First-principles data

HSEsol predicts that tetragonal CsTlSnBr6 (space group P4_2/mmc, No. 131) has a cell volume V (Z = 2) of 595.6 Å³.

r2SCAN meta-GGA predicts that NaScS2 (space group R-3m) has a unit cell volume (hexagonal axes) of 241.1 Å³, a number of atoms in the cell of 12 and a volume per atom of 20.09 Å³.

PET-OMAD-S (machine-learned potential) gives orthorhombic Cd4ZnSe2Te3 (space group Imm2, No. 44) a unit-cell volume of 609.2 Å³ and a number of formula units Z of 2.

SevenNet-l3i5 (machine-learned potential) predicts that orthorhombic ScCuOTe (space group Pmm2, No. 25) has a cell volume V (4 atoms) of 76.75 Å³ and a volume per atom of 19.19 Å³.

MS-B86bl gives cubic ZrPtRuZn (space group F-43m, No. 216) a unit-cell volume (Z = 4) of 251.0 Å³.

HSE06 hybrid DFT gives NbPt2 (space group Fd-3m) a unit-cell volume of 391.4 Å³, a number of formula units Z of 8 and a volume per atom of 16.31 Å³.

HSE06 hybrid DFT gives Ag2O (space group Fd-3m) a unit-cell volume (24 atoms) of 863.9 Å³ and a volume per atom of 36.00 Å³.

PET-OMat-S (machine-learned potential) predicts that triclinic CsSiS3 (space group P-1, No. 2) has a unit-cell volume (Z = 2) of 293.2 Å³.

r2SCAN+rVV10 gives cubic MgNiAs (space group F-43m, No. 216) a conventional cell volume of 186.6 Å³, a number of atoms in the cell of 12 and a volume per atom of 15.55 Å³.

HSE06+D3 gives C7H3ClN2O2 (space group P-1) a cell volume (Z = 2) of 380.1 Å³ and a volume per atom of 12.67 Å³.

BEEF-vdW predicts that hexagonal W4AlC2As (space group P-6m2, No. 187) has a unit-cell volume (Z = 1) of 108.7 Å³.

MACE-MPA-0 (machine-learned potential) predicts that InTe (space group Fm-3m) has a volume of the conventional unit cell of 249.6 Å³ and a number of formula units Z of 4.

r2SCAN meta-GGA gives tetragonal HfTaFe4Sn2 (space group P4/mmm, No. 123) a volume of the unit cell (Z = 1) of 121.0 Å³.

r2SCAN meta-GGA gives hexagonal Zr3Nb3Ge2Si (space group P-62m, No. 189) a cell volume of 166.4 Å³, a number of formula units Z of 1 and a volume per atom of 18.48 Å³.

MACE-MPA-0 (machine-learned potential) predicts that monoclinic Zn2GaAl3O8 (space group Cm, No. 8) has a volume of the unit cell of 290.4 Å³ and a number of formula units Z of 2.

DFT (PBE) gives trigonal Ga2AlN2Sb (space group P3m1, No. 156) a cell volume (6 atoms) of 100.3 Å³.

rVV10 gives C10H2I2O2S2 (space group C2/c) a unit cell volume of 2243 Å³, a number of atoms in the cell of 144 and a volume per atom of 15.57 Å³.

r2SCAN meta-GGA gives tetragonal ScVP (space group P4/nmm, No. 129) a conventional cell volume (6 atoms) of 91.62 Å³.

MACE-MPA-0 (machine-learned potential) predicts that rhombohedral bismuth oxide (space group R-3c, No. 167) has a volume of the unit cell (hexagonal axes, Z = 6) of 510.1 Å³.

PET-OMat-S (machine-learned potential) predicts that monoclinic NiCu2Au (space group P2/m, No. 10) has a unit cell volume of 105.5 Å³ and a number of atoms in the cell of 8.

r2SCAN-L gives cubic calcium hexafluorotitanate (space group Fm-3m, No. 225) a unit-cell volume (32 atoms) of 559.6 Å³.

r2SCAN+rVV10 predicts that tetragonal Y3SbTeSe2 (space group P4/mmm, No. 123) has a unit cell volume of 210.9 Å³ and a number of atoms in the cell of 7.

r2SCAN+U predicts that monoclinic AgCrF5 (space group C2/m, No. 12) has a volume of the unit cell of 197.8 Å³ and a number of formula units Z of 2.

DFT (PBE) gives Hg2GeSe4 (space group C2) a conventional cell volume of 396.1 Å³, a number of atoms in the cell of 14 and a volume per atom of 28.30 Å³.